DFT results

Task: estimate the AMSET (on HSE06's bands) result for InSb<sub>3</sub>Se<sub>6</sub> (R3m).
Answer: mobility of electrons in the photodiode 244.4 cm²/(V s) and mobility of holes in the photodiode 83.7 cm²/(V s)

Task: estimate the AMSET (on r2SCAN's bands) result for In<sub>2</sub>Y<sub>4</sub>O<sub>9</sub> (Cmc2<sub>1</sub>) (wavelength: 213, thickness: 1200, diameter: 40, bias: 3, gap: HSE06, bands: semilocal).
Answer: mobility of electrons in the photodiode 78.9 cm²/(V s) and mobility of holes in the photodiode 3.2 cm²/(V s)